First-principles data

| formula | symmetry | system | functional | remark | result |
|---|---|---|---|---|---|
| ZnSe | - | migration of the boron interstitial, zinc-blende, charge state +1 | RPA+ on HSE06's orbitals | this method missed its lab check | activation energy for 3D migration 0.58 eV |
| tetragonal TiMg2O4 | - | oxygen diffusion via vacancies, ion charge: -2, path: the easiest | r2SCAN on a learned potential's paths | - | activation energy for migration 0.72 eV |
| C | - | migration of the boron interstitial, diamond-cubic, charge state -1, unpaired electrons: 2 | r2SCAN | - | activation energy for 3D migration 4.01 eV |
| BaO | - | oxygen diffusion via vacancies, rock-salt, charge state +2 | RPA+ on r2SCAN's orbitals | not checked against measurements | E_m (shortest jump, 3.92 Å) 1.11 eV |
| HfSiO4 | - | migration of the silver interstitial, zircon-type, charge state +1 | HSE06 | this method missed its lab check | activation energy for migration along [0 0 1] 0.03 eV |
| SiO2 | - | migration of the zinc interstitial, α-quartz, charge state +2 | CCSD(T) embedded in RPA+ | this method missed its lab check | activation energy for migration along [0 0 1] 0.12 eV |
| orthorhombic Si2N2O | Cmc21, #36 | migration of the fluorine interstitial, orthorhombic, charge state -1 | HSE06 | - | migration barrier E_m in the [0 0 1] direction 0.95 eV |